Simulation summary

Formula, Symmetry, Case, Method, Remark, Result, experimental value
rhombohedral LuBiO₂, No. 166, -, HSE06 hybrid DFT, -, density of states within about 0.2 eV of the Fermi level 0.096 states/eV per atom, -
tetragonal Ti₂Co, No. 139, -, N12, -, lowest optical phonon at the zone centre (negative if imaginary) 168.6 cm⁻¹, -
triclinic Li₂Cr₅(PO₄)₄, No. 2, -, r2SCAN+U, -, magnetic moment 0.00 μB per atom, -
monoclinic Cs₂K₂B₁₀O₁₇, No. 15, -, r2SCAN meta-GGA, -, electron mass (at 12° from [101]) 0.57 m_e; electron mass (at 26° from [10−1]) 0.63 m_e; electron mass (along b) 0.66 m_e, -
tetragonal Hf₃Ge₂, No. 127, -, r2SCAN meta-GGA, -, superconducting gap 0.12 meV; London penetration depth 70 nm; coherence length 410 nm; Sommerfeld coefficient with phonon enhancement 11 mJ/(K² mol of formula units); states of both spins at Fermi level 0.64 per eV per atom; plasma energy 3.4 eV, -
tetragonal ordered RbCl₀.₅Br₀.₅, No. 123, at the lattice parameters of Cs₂ClBr, HSE06+BSE, -, binding energy of the lowest direct exciton 1.197 eV; energy of the lowest bright exciton 4.081 eV; refractive index at 589 nm with excitons 1.696, -
tetragonal cobalt digermanide, No. 140, -, HSE06 hybrid DFT, -, density of states within about 0.4 eV of the Fermi level 0.282 states/eV per atom, -
orthorhombic LuBiO₃, No. 62, "point defect V_{O}, 8d: 0.18, 0.56, 0.67", r2SCAN with HSE06 band edges, further charges may be stable, emission width at 300 K (hole capture at charge 0) 0.50 eV, -
monoclinic AgGaSn₃, No. 12, -, r2SCAN meta-GGA, -, volume 25.6 Å³ per atom, -
monoclinic KCuInCl₆, No. 5, -, r2SCAN+rVV10, -, effective density of valence states at 300 K 5e+20 per cm³; distance to the next valence band of its spin 0.55 eV; distance to the valence top of the other spin 0.18 eV, -
triclinic VS₃, No. 2, -, HSE12s, -, theoretical band gap 1.49 eV, -
tetragonal Ca₂Pd₄AuSb₃, No. 115, -, r2SCAN meta-GGA, -, colour CIELAB (L*) 76; colour CIELAB (a*) 3; colour CIELAB (b*) 10; colour CIELAB (C*) 11, -
orthorhombic BaSrPt₂Sn₄, No. 38, -, r2SCAN meta-GGA, -, absorption of a small sphere in water (400 to 700 nm) 16 μm²/μm³; absorption of a small sphere in water (700 to 1350 nm) 8.9 μm²/μm³, -
I-copper tungsten sulfide, -, point defect Mg_{Cu}, HSE06 hybrid DFT, -, transition level above valence band (+1/0) 1.47 eV; transition level below conduction band (+1/0) 0.85 eV, -
CaYAuSn, F-43m, -, r2SCAN meta-GGA, -, interband ε2 (0.5 eV) 59; interband ε2 (0.75 eV) 22; interband ε2 (1 eV) 33; interband ε2 (1.25 eV) 32; interband ε2 (1.5 eV) 16; interband ε2 (2 eV) 18, -
rhombohedral SrScMg₂In₄, No. 166, -, r2SCAN meta-GGA, -, wavelength (dip in reflectance) 650 nm; reflectance (dip in reflectance) 57 %, -
Sc5Bi2As, Pnma, -, r2SCAN meta-GGA, -, states at the Fermi level per eV per atom of its element (Sc 3d) 1.01; states at the Fermi level per eV per atom of its element (Bi 6s) 0.004; states at the Fermi level per eV per atom of its element (Bi 6p) 0.062; states at the Fermi level per eV per atom of its element (As 4s) 0.005; states at the Fermi level per eV per atom of its element (As 4p) 0.052, -
rhombohedral Mg₅Ta₃N₈, No. 166, -, r2SCAN meta-GGA, -, formation energy -1.30 eV per atom, -
(110)-oriented monoclinic lead hafnate surface, No. 12, 11.2 Å thick, PET-MAD-S 1.6 (machine-learned potential), -, surface energy 0.62 J/m², -
tetragonal magnesium germanium phosphide, No. 122, -, r2SCAN meta-GGA, -, r2SCAN gap without the coupling 1.73 eV, "MgGeP2 (sphalerite, F-43m): band gap 2.0 eV"
tetragonal Nb₂Pt₉Zn, No. 123, -, r2SCAN meta-GGA, -, unscreened plasma energy of free electrons 2.18 eV; sunlight absorbed by an opaque piece 39 %; daylight through a 10 nm film 10 %; width of hyperbolic range 0.00 eV; mean interband ε2 from 800 to 2500 nm 39, -
rhombohedral Sc₄CuAu₃, No. 166, -, r2SCAN meta-GGA, -, field gradient Vzz (Cu) -0.16 ×10²¹ V/m²; field gradient's asymmetry (Cu) 0.00; quadrupole coupling size (Cu) 0.835 MHz; highest NQR line (Cu) 0.418 MHz, -
half-Heusler ZrPdSn, -, electrons, r2SCAN with spin–orbit coupling, "The undoped crystal's own electrons and holes change the coefficient by 10 μV/K or more up to 10¹⁸ per cm³ at 600 K and up to 10¹⁹ at 900 K, and the second set's often at heavier doping and lower temperature too. Those values hang on the gap, and on giving electrons and holes the same relaxation time. HSE06 gives these bands a gap of 0.63 eV", Seebeck coefficient at 300 K (doping 1e+18 per cm³) -549 μV/K; Seebeck coefficient at 300 K (doping 1e+19 per cm³) -352 μV/K; Seebeck coefficient at 300 K (doping 1e+20 per cm³) -166 μV/K; Seebeck coefficient at 300 K (doping 1e+21 per cm³) -46 μV/K, -
LiY(BH4)4, P-42m, -, r2SCAN meta-GGA, -, powder d 1.13 pm/V; largest d with pump and harmonic polarised alike 1.54 pm/V; Miller ratio 0.320 pm/V, -
zinc-blende GaP, F-43m, -, r2SCAN meta-GGA, -, formation energy -0.52 eV per atom, formation enthalpy -103.8 kJ/mol (from red phosphorus)
Ni5Cu2Zn5, C2/m, -, r2SCAN meta-GGA, -, volume 11.6 Å³ per atom, -
trigonal BaCaZn₂In₂, No. 164, -, r2SCAN meta-GGA, -, states at the Fermi level 0.36 per eV per atom, -
CaZrPt2Ga2, P-3m1, -, r2SCAN meta-GGA, -, volume 19.5 Å³ per atom, -
Hf5TaSi4, P4/m, -, r2SCAN meta-GGA, -, plasma frequency 3.70 eV; rms Fermi velocity 4.22 ×10⁵ m/s; resistivity times mean free path 15.7 ×10⁻¹⁶ Ω m²; lowest plasma frequency 3.67 eV; highest plasma frequency 3.77 eV; resistivity times mean free path along best axis 15.2 ×10⁻¹⁶ Ω m², -
orthorhombic CoTeI, No. 59, uniaxial strain ε = +1.6% along [100], DFT-LDA, -, lowest optical phonon at the zone centre (negative if imaginary) 56.00 cm⁻¹, -
rhombohedral Rb₂Sn(IO₃)₆, No. 148, -, r2SCAN meta-GGA, -, rms displacement along one axis at 298 K (Rb) 0.130 Å; rms displacement along one axis at 298 K (Sn) 0.090 Å; rms displacement along one axis at 298 K (I) 0.096 Å; rms displacement along one axis at 298 K (O) 0.130 Å, -
cubic TiFeCoGa, No. 216, -, r2SCAN meta-GGA, without LO-TO splitting, highest zone-center phonon 291 cm⁻¹, -